Simulation summary

Formula  Space group  Theory  Remark  Result
RuNi  P4/mmm  DFT-PBE  -  volume of the conventional unit cell (Z = 1) 24.74 Å³
GaMgBi₂  P4/mmm  DFT-r2SCAN  -  conventional cell volume (Z = 1) 105.0 Å³; volume per atom 26.25 Å³
Cd₅Hg₂Se₇  R3m  PET-MAD-S 1.6 (machine-learned potential)  -  volume of the unit cell (hexagonal axes, 42 atoms) 1223 Å³
BaEuSiO₄  Pnma  DFT-r2SCAN  -  unit-cell volume (28 atoms) 411.0 Å³
ordered In₀.₅Ga₀.₅Sb  P3m1  vdW-DF2  -  volume of the conventional unit cell 146.5 Å³; number of atoms in the cell 4
Ga₃AlSb₄  Cm  DFT-PBE  -  unit-cell volume 480.7 Å³; number of formula units Z 2
Ag₂Ni₃Mn₃FePt(AsO₄)₂(PO₄)₄  P2  r²SCAN+U  -  cell volume (Z = 2) 910.4 Å³
ZrSi₃O₈  R3m  DFT-PBEsol  -  volume of the unit cell (hexagonal axes, Z = 3) 718.4 Å³
AgHS  Aem2  DFT (LDA)  doubtful: it relaxed to a cell whose proportions differ from the given one's by over 8%  volume of the unit cell 200.6 Å³; number of atoms in the cell 12; volume per atom 16.72 Å³
CsInBiH  P3m1  MS-PBEl  -  conventional cell volume (Z = 1) 140.9 Å³
Cu₇Ge  Fm3̄m  BEEF-vdW  -  cell volume V 406.6 Å³; number of formula units Z 4
MgCoAs₂O₇  P2₁/c  r²SCAN+U  -  unit cell volume 534.6 Å³; number of atoms in the cell 44; volume per atom 12.15 Å³
K₂Zn₃GeP₄  C222  r²SCAN+rVV10  -  volume of the conventional unit cell (Z = 2) 430.6 Å³
Si₂GeC  Cm  GFN1-xTB (tight binding)  -  unit cell volume (Z = 6) 387.1 Å³; volume per atom 16.13 Å³
PbCrO₂  P4/mmm  DFT-PBE  -  volume of the conventional unit cell (4 atoms) 57.90 Å³; volume per atom 14.48 Å³
Ru2Ni2Cu3Al7  P4mm  DFT-PBE  -  unit cell volume 183.6 Å³; number of atoms in the cell 14
WNbSi₄  Cmme  DFT-PBEsol  -  volume of the unit cell (24 atoms) 332.8 Å³
VSn2  P6222  MACE-MPA-0 (machine-learned potential)  -  volume of the conventional unit cell 179.4 Å³; number of atoms in the cell 9
GeSiO4  Pmn21  DFT (LDA)  -  unit-cell volume 101.4 Å³; number of formula units Z 2; volume per atom 8.447 Å³
Fe3Pt4Zn  Pmmm  DFT-r2SCAN  -  unit cell volume (Z = 1) 112.2 Å³
CaBeAsH  P3m1  DFT-HSE06  -  cell volume V (Z = 1) 58.19 Å³
MnCdAl₄O₈  F4̄3m  DFT-r2SCAN  -  cell volume 570.4 Å³; number of atoms in the cell 56; volume per atom 10.19 Å³
beta-ThSiO₄  -  DFT-HSE06  -  unit-cell volume (Z = 4) 296.6 Å³; volume per atom 12.36 Å³
ZrTi₃N₄  I4/mmm  r²SCAN+SOC  -  volume of the unit cell 163.5 Å³; number of formula units Z 2; volume per atom 10.22 Å³